DFT results

Within r2SCAN+U, 9R-CsNiF3(10-10) (0.5 Cs (out of Cs3Ni3F) termination above half a plane of F, 0.5 F (out of 2 F), half a plane of F, CsNi1.5 (out of Cs3Ni3F), F, half a plane of F, 1.5 F (out of 2 F), 2 F, half a plane of F, Cs2Ni3F0.5 (out of Cs3Ni3F) and F, from the bulk band edges) is found to have a surface electron affinity χ of 1.52 eV.
perovskite TlCrO3(121) (O termination above 2 O, from the bulk band edges) was studied in r2SCAN+U, where its surface electron affinity χ equals 5.44 eV.
The (110) surface of LaNb2O6 in C2/m (7.3 Å film) was studied in DFT-HSE06, where its surface electron affinity χ equals 2.84 eV.
Within DFT-HSE06, the (001) surface of NiTi2O5 in Cmcm (ending in NiO over O, from the bulk band edges) is found to have a surface electron affinity χ of 2.55 eV.
Within DFT-HSE06, the (001) surface of Sr2PtHfO6 in P21/c (ending in Sr2O2 over 2 O, from the bulk band edges) is found to have a surface electron affinity χ of 0.60 eV.
LaFe3(BO3)4(10-11) in R32 (O termination above O and B, from the bulk band edges) was studied in r2SCAN+U, where its surface electron affinity χ equals 4.11 eV.
The (101) surface of La4N2S3 in Pnnm (ending in S (out of LaS) over La (out of LaS) and La, from the bulk band edges) was studied in DFT-r2SCAN, where its surface electron affinity χ equals 3.71 eV.
Within SOGGA, SrTcO3(100) in C2/m (6.1 Å film) is found to have a surface electron affinity χ of 2.38 eV.
The (112) surface of defect chalcopyrite CdGa2Se4 in I-4 (ending in 1.5 Se (out of 2 Se) over CdGa2, from the bulk band edges) was studied in DFT-HSE06, where its surface electron affinity χ equals 4.40 eV.
Within DFT-HSE06, the (010) surface of C6H6CuN5 in Pmmn (ending in 2 H (out of NH2) over C, H, C, N (out of NH2), CuC2N3, NH2, C, C, H, H, C, C and NH2, from the bulk band edges) is found to have a surface electron affinity χ of -0.57 eV.
Within DFT-HSE06, InGa7Sb8(110) in F-43m (Ga4Sb4 termination above InGa3Sb4, from the bulk band edges) is found to have a surface electron affinity χ of 4.18 eV.
Within DFT-HSE06, the (001) surface of BaAg2SiS4 in I222 (ending in Ag over 2 S, from the bulk band edges) is found to have a surface electron affinity χ of 3.21 eV.
tetragonal YOF(101) in P4/nmm (OF termination above Y, from the bulk band edges) was studied in DFT-HSE06, where its surface electron affinity χ equals 0.51 eV.
Within DFT-HSE06, ZnGaON(110) in Pca21 (ZnO termination above ZnO, from the bulk band edges) is found to have a surface electron affinity χ of 3.80 eV.
Ba3SiO5(112) in I4/mcm (half a plane of Ba termination above O, from the bulk band edges) was studied in DFT-r2SCAN, where its surface electron affinity χ equals -1.56 eV.
Within DFT-r2SCAN, Ag2Nb4O11(01-12) in R-3c (0.5 O (out of AgO) termination above half a plane of NbO, AgO0.5 (out of AgO) and O, from the bulk band edges) is found to have a surface electron affinity χ of 5.38 eV.